Calculations on tetragonal Nb5Ru4Si4 in I4/m with DFT (r2SCAN) yield an average QTAIM atomic volume of Nb of 15.0 Å³, an average QTAIM atomic volume of Ru of 15.5 Å³ and an average QTAIM atomic volume of Si of 14.8 Å³.
With r2SCAN+rVV10, we obtain for monoclinic ordered Rb0.5K1.5AgBi in Pm an average QTAIM atomic volume of Rb of 31.1 Å³, an average QTAIM atomic volume of K of 25.0 Å³, an average QTAIM atomic volume of Ag of 35.4 Å³ and an average QTAIM atomic volume of Bi of 54.4 Å³.
With r2SCAN+rVV10, we obtain for monoclinic UAsSe4 in P2/m an average QTAIM atomic volume of U of 19.7 Å³, an average QTAIM atomic volume of As of 17.7 Å³ and an average QTAIM atomic volume of Se of 31.9 Å³.
Calculations on monoclinic Ba11Cd6Sb12 in C2/m with r2SCAN+rVV10 yield an average QTAIM atomic volume of Ba of 29.6 Å³, an average QTAIM atomic volume of Cd of 26.0 Å³ and an average QTAIM atomic volume of Sb of 47.1 Å³.
With r2SCAN+rVV10, we obtain for triclinic C20H18F8I2N4O2 in P-1 an average QTAIM atomic volume of C of 8.4 Å³, an average QTAIM atomic volume of H of 6.1 Å³, an average QTAIM atomic volume of O of 17.4 Å³, an average QTAIM atomic volume of N of 14.3 Å³, an average QTAIM atomic volume of I of 44.4 Å³ and an average QTAIM atomic volume of F of 14.3 Å³.
Calculations on orthorhombic Sr3Pd3Sb in Cmcm with DFT (r2SCAN) yield an average QTAIM atomic volume of Sr of 20.5 Å³, an average QTAIM atomic volume of Pd of 29.3 Å³ and an average QTAIM atomic volume of Sb of 33.5 Å³.
Calculations on rhombohedral Ta4Nb3Co6 in R-3m with DFT (r2SCAN) yield an average QTAIM atomic volume of Ta of 15.3 Å³, an average QTAIM atomic volume of Nb of 14.9 Å³ and an average QTAIM atomic volume of Co of 13.3 Å³.
Calculations on La8GeSe3S4 in R-3m with r2SCAN+rVV10 yield an average QTAIM atomic volume of La of 23.1 Å³, an average QTAIM atomic volume of Ge of 34.8 Å³, an average QTAIM atomic volume of Se of 32.6 Å³ and an average QTAIM atomic volume of S of 28.7 Å³.
With DFT (r2SCAN), we obtain for orthorhombic Ta6NbRh in Amm2 an average QTAIM atomic volume of Ta of 17.2 Å³, an average QTAIM atomic volume of Nb of 16.1 Å³ and an average QTAIM atomic volume of Rh of 19.8 Å³.
Calculations on monoclinic Cs2SrCu2Cl6 in C2/m with r2SCAN+rVV10 yield an average QTAIM atomic volume of Cs of 39.4 Å³, an average QTAIM atomic volume of Sr of 18.2 Å³, an average QTAIM atomic volume of Cu of 15.2 Å³ and an average QTAIM atomic volume of Cl of 33.4 Å³.
With DFT (r2SCAN), we obtain for rhombohedral ordered Cs0.625Rb0.375F in R-3m an average QTAIM atomic volume of Cs of 35.4 Å³, an average QTAIM atomic volume of Rb of 27.3 Å³ and an average QTAIM atomic volume of F of 18.3 Å³.
With r2SCAN+rVV10, we obtain for monoclinic Ba4PN in P2/m an average QTAIM atomic volume of Ba of 44.5 Å³, an average QTAIM atomic volume of P of 41.5 Å³ and an average QTAIM atomic volume of N of 22.4 Å³.
With DFT (r2SCAN), we obtain for hexagonal Sc6PtSb2 in P-62m an average QTAIM atomic volume of Sc of 13.7 Å³, an average QTAIM atomic volume of Pt of 40.1 Å³ and an average QTAIM atomic volume of Sb of 40.3 Å³.
Calculations on orthorhombic Ba3Sb2F in Cmcm with r2SCAN+rVV10 yield an average QTAIM atomic volume of Ba of 28.8 Å³, an average QTAIM atomic volume of Sb of 51.7 Å³ and an average QTAIM atomic volume of F of 16.2 Å³.
With DFT (r2SCAN), we obtain for orthorhombic Gd3BS6 in Cmc2_1 an average QTAIM atomic volume of Gd of 16.9 Å³, an average QTAIM atomic volume of B of 4.2 Å³ and an average QTAIM atomic volume of S of 27.7 Å³.
Calculations on orthorhombic Sc2Mo3O12 with DFT (r2SCAN) yield an average QTAIM atomic volume of Sc of 8.4 Å³, an average QTAIM atomic volume of Mo of 11.5 Å³ and an average QTAIM atomic volume of O of 18.7 Å³.
With DFT (r2SCAN), we obtain for tetragonal La2MgRh3Ga4 in P-4m2 an average QTAIM atomic volume of La of 21.9 Å³, an average QTAIM atomic volume of Mg of 6.5 Å³, an average QTAIM atomic volume of Rh of 23.7 Å³ and an average QTAIM atomic volume of Ga of 18.6 Å³.
Calculations on orthorhombic CaFeB14 in Imma with DFT (r2SCAN) yield an average QTAIM atomic volume of Ca of 11.5 Å³, an average QTAIM atomic volume of Fe of 8.8 Å³ and an average QTAIM atomic volume of B of 7.7 Å³.
With DFT (r2SCAN), we obtain for tetragonal Y2AuZn in P4/mmm an average QTAIM atomic volume of Y of 16.5 Å³, an average QTAIM atomic volume of Au of 31.2 Å³ and an average QTAIM atomic volume of Zn of 26.8 Å³.
With DFT (r2SCAN), we obtain for tetragonal Ca2OTe in P4/nmm an average QTAIM atomic volume of Ca of 13.5 Å³, an average QTAIM atomic volume of O of 16.1 Å³ and an average QTAIM atomic volume of Te of 48.6 Å³.
With DFT (r2SCAN), we obtain for BaIrPd2In4 in R-3m an average QTAIM atomic volume of Ba of 31.1 Å³, an average QTAIM atomic volume of Ir of 21.0 Å³, an average QTAIM atomic volume of Pd of 22.4 Å³ and an average QTAIM atomic volume of In of 22.4 Å³.
Calculations on Ba3Ga10GeO20 in C2/m with DFT (r2SCAN) yield an average QTAIM atomic volume of Ba of 24.4 Å³, an average QTAIM atomic volume of Ga of 8.4 Å³, an average QTAIM atomic volume of Ge of 6.1 Å³ and an average QTAIM atomic volume of O of 14.4 Å³.
Calculations on Sc2GaF9 in P-3m1 with DFT (r2SCAN) yield an average QTAIM atomic volume of Sc of 8.1 Å³, an average QTAIM atomic volume of Ga of 6.4 Å³ and an average QTAIM atomic volume of F of 16.0 Å³.
With DFT (r2SCAN), we obtain for orthorhombic CoSe2 in Pnnm an average QTAIM atomic volume of Co of 10.9 Å³ and an average QTAIM atomic volume of Se of 20.6 Å³.
With DFT (r2SCAN), we obtain for rhombohedral CsLuTe3O8 in R-3 an average QTAIM atomic volume of Cs of 35.4 Å³, an average QTAIM atomic volume of Lu of 12.1 Å³, an average QTAIM atomic volume of Te of 17.0 Å³ and an average QTAIM atomic volume of O of 15.6 Å³.
Calculations on tetragonal ScRu2IrC in P4/mmm with DFT (r2SCAN) yield an average QTAIM atomic volume of Sc of 9.7 Å³, an average QTAIM atomic volume of Ru of 16.1 Å³, an average QTAIM atomic volume of Ir of 18.2 Å³ and an average QTAIM atomic volume of C of 7.2 Å³.
With r2SCAN+U, we obtain for rhombohedral FeTi3Sb2(PO4)6 in R3 an average QTAIM atomic volume of Fe of 9.9 Å³, an average QTAIM atomic volume of Ti of 7.8 Å³, an average QTAIM atomic volume of Sb of 22.4 Å³, an average QTAIM atomic volume of P of 2.8 Å³ and an average QTAIM atomic volume of O of 16.0 Å³.
Calculations on triclinic Na4FeO4 in P-1 with r2SCAN+U yield an average QTAIM atomic volume of Na of 8.7 Å³, an average QTAIM atomic volume of Fe of 9.6 Å³ and an average QTAIM atomic volume of O of 18.6 Å³.
With r2SCAN+rVV10, we obtain for triclinic C16H10N2OS in P-1 an average QTAIM atomic volume of C of 10.5 Å³, an average QTAIM atomic volume of H of 6.2 Å³, an average QTAIM atomic volume of O of 14.8 Å³, an average QTAIM atomic volume of N of 17.1 Å³ and an average QTAIM atomic volume of S of 25.5 Å³.
Calculations on Sc2ZrPd5 in Pbam with DFT (r2SCAN) yield an average QTAIM atomic volume of Sc of 10.5 Å³, an average QTAIM atomic volume of Zr of 13.1 Å³ and an average QTAIM atomic volume of Pd of 20.6 Å³.
With DFT (r2SCAN), we obtain for triclinic Ag3Au4Zn4 in P-1 an average QTAIM atomic volume of Ag of 16.9 Å³, an average QTAIM atomic volume of Au of 20.1 Å³ and an average QTAIM atomic volume of Zn of 12.1 Å³.
Calculations on rhombohedral K2GaNpCl6 in R3 with r2SCAN+U yield an average QTAIM atomic volume of K of 22.0 Å³, an average QTAIM atomic volume of Ga of 24.6 Å³, an average QTAIM atomic volume of Np of 21.3 Å³ and an average QTAIM atomic volume of Cl of 36.9 Å³.